compound & space group & case & method & remark & result \\
\hline
CsCu$_{2}$NbTe$_{4}$ & C2, #5 & - & r2SCAN+rVV10 & - & formation energy -0.59 eV/atom \\
SrWN$_{3}$ & P1, #1 & - & r2SCAN + spin-orbit coupling & The undoped crystal's own electrons and holes change the coefficient by 10 μV/K or more up to 10¹⁸ per cm³ at 900 K, and the second set's often at heavier doping and lower temperature too. Those values hang on the gap, and on giving electrons and holes the same relaxation time. r2SCAN usually makes a gap too narrow. HSE06 gives these bands a gap of 1.92 eV & undoped Seebeck coefficient along the best-conducting direction at 600 K -567 μV K⁻¹; undoped Seebeck coefficient along the best-conducting direction at 900 K -503 μV K⁻¹; zero-doping Seebeck coefficient at 600 K in the second most conductive principal direction 16 μV K⁻¹; zero-doping Seebeck coefficient at 900 K in the second most conductive principal direction -20 μV K⁻¹; undoped Seebeck coefficient along the third-best conducting direction at 600 K 556 μV K⁻¹; undoped Seebeck coefficient along the third-best conducting direction at 900 K 571 μV K⁻¹ \\
Cu2Se3 & Fdd2 & (130) surface, ending in Cu over Se & r2SCAN & - & E$_{surf}$ 0.30 J m-2 \\
NiCrO(PO$_{4}$) & C2/c, #15 & - & r2SCAN+U and HSE06 & - & optical dielectric constant 3.66; ε$_{0}$ − ε$_{∞}$ 3.99; index of refraction (n) 1.91; birefringence Δn 0.081; sub-bandgap reflectance 0.098; electronic polarizability α$_{e}$ 9.59 Å³ per formula unit \\
GaBNAs & P$\bar{6}$m2, #187 & - & rev-vdW-DF2 & without LO-TO splitting & ω$_{max}$(Γ) 911 1/cm \\
TiIr$_{2}$Al & Fm$\bar{3}$m, #225 & - & PBEsol & - & DOS within ~0.2 eV of E$_{F}$ 1.219 states/eV per atom; avg. Fermi velocity v$_{F}$ 2.116 10⁵ m/s \\
Ba2SrIn & P4/mmm & - & r2SCAN & - & C$_{11}$ 27.8 GPa; C$_{12}$ 8.8 GPa; C$_{13}$ 10.5 GPa; C$_{33}$ 16.6 GPa; C$_{44}$ 10.9 GPa; C$_{66}$ 12.3 GPa \\
Nb2Co2Pd & P4/mbm & - & r2SCAN & - & reflectance dip wavelength 560 nm; minimum reflectance of the dip 54 % \\
tetragonal MnFeAs & P4/nmm, #129 & - & r2SCAN & without LO-TO splitting & ω$_{max}$(Γ) 262 1/cm \\
Ag$_{5}$Pd$_{3}$ & P2/m, #10 & - & PBEsol & - & θ$_{D}$ from elastic constants 271.7 K \\
C$_{9}$H$_{11}$Cl$_{2}$NO$_{2}$ & C2/m, #12 & - & r2SCAN+rVV10 & - & NN H–N separation 1.03 angstrom; NN C–H separation 1.09 angstrom; NN C–O separation 1.23 angstrom; NN C–N separation 1.34 angstrom; minimum C–C interatomic distance 1.52 angstrom; NN C–Cl separation 1.79 angstrom \\
Cd$_{2}$ZnSnF$_{8}$ & Cmmm, #65 & - & r2SCAN & - & electron mass parallel to the c-axis 0.78 m0; electron mass parallel to the a-axis 0.85 m0; electron effective mass along [010] 0.86 m0 \\
Mg$_{4}$AlSn & P4/mmm, #123 & - & optB88-vdW & - & DOS within ~0.4 eV of E$_{F}$ 0.351 states/eV per atom \\
C$_{8}$H$_{4}$N$_{4}$O$_{2}$Pb & C222$_{1}$, #20 & p-type conduction & r2SCAN + spin-orbit coupling & - & S (300 K, doping 1e+18 cm⁻³) 714 μV K⁻¹; S (300 K, doping 1e+19 cm⁻³) 516 μV K⁻¹; S (300 K, doping 1e+20 cm⁻³) 318 μV K⁻¹; S (300 K, doping 1e+21 cm⁻³) 122 μV K⁻¹ \\
CsTmSiS₄ & No. 19 & at 600 K & r2SCAN+rVV10 & - & frequency at 50% cumulative lattice thermal conductivity for 100 nm grains 43 1/cm; frequency at 90% cumulative lattice thermal conductivity for 100 nm grains 176 1/cm \\
K$_{2}$SnAs$_{2}$S$_{6}$ & P$\bar{3}$, #147 & - & r2SCAN+rVV10 & - & rms vibrational amplitude of potassium in the c direction at 298 K 0.134 angstrom; rms thermal displacement of K atoms normal to the c axis at 298 K 0.184 angstrom; rms vibrational amplitude of tin in the c direction at 298 K 0.126 angstrom; rms thermal displacement of Sn atoms normal to the c axis at 298 K 0.094 angstrom; rms vibrational amplitude of arsenic in the c direction at 298 K 0.117 angstrom; rms thermal displacement of As atoms normal to the c axis at 298 K 0.117 angstrom \\